DFT results

formula	space group	system	method	result
Cs4Hf2OF12	P1	-	r2SCAN+rVV10	net magnetization 0.00 Bohr magnetons per atom
Sc4VRu5	P4/mmm	-	DFT-r2SCAN	incompressibility 171 GPa
BaMnPF	P4/nmm	-	DFT-HSE06	calculated band gap 1.92 eV
In3AsP2	Cc	indium vacancy (V_{In}), 4a site at x = 0.01, y = 0.41, z = 0.01, growth conditions giving the lowest defect formation energy	r2SCAN+rVV10 with HSE06 band edges	formation energy in the +1 charge state with the Fermi level at the valence band maximum 1.89 eV; formation energy in the 0 charge state with the Fermi level at the valence band maximum 2.86 eV; formation energy in the -1 charge state with the Fermi level at the valence band maximum 3.94 eV; formation energy in the -2 charge state with the Fermi level at the valence band maximum 4.60 eV; formation energy in the -3 charge state with the Fermi level at the valence band maximum 5.36 eV
ZrTe	-	neutral tellurium vacancy (V_{Te}) in a sheet, Zr-rich limit, 36-atom supercell	DFT-r2SCAN	defect formation energy 0.93 eV
Nb4AlC2As	P-6m2	neutral As vacancy, 32-atom cell	optB86b-vdW	mean density of states in a window of roughly ±0.4 eV centred on E_F 0.424 states/eV per atom
La3Al5O12 garnet	-	-	DFT-HSE06	calculated band gap 5.20 eV
Sr2HfZn	I4/mmm	-	DFT-r2SCAN	largest atomic magnetic moment 1.19 Bohr magnetons; spontaneous magnetization 0.00 T; Fermi-level spin polarization magnitude 0.00 %